Simulation summary

Formula; Symmetry; System; Theory; Remark; Result
Al0.25Ga0.75N/AlN on GaN(0001); -; -; HSE06+SOC; -; "electron barrier from the first layer into the second 1.10 eV; calculated first layer's gap 3.68 eV; calculated second layer's gap 5.08 eV"
monoclinic yttrium oxytungstate; -; electrons; r²SCAN+SOC; The electrons are so heavy that they may hop rather than move in bands, which the calculation assumes; "Seebeck coefficient at 300 K (doping 1e+18 per cm³) -764 μV/K; Seebeck coefficient at 300 K (doping 1e+19 per cm³) -565 μV/K; Seebeck coefficient at 300 K (doping 1e+20 per cm³) -367 μV/K; Seebeck coefficient at 300 K (doping 1e+21 per cm³) -170 μV/K"
In₆Ir; P4/mmm; ε_biax = -1% in the (001) plane; GGA-PBEsol; -; "density of states within about 0.2 eV of the Fermi level 0.495 states/eV per atom; energy relative to the unstrained cell 0.768 meV/atom; mean in-plane stress, positive in tension -0.546 GPa"
Mg₄SO₃; Amm2; -; MACE-MPA-0 (machine-learned potential); -; bulk modulus 72 GPa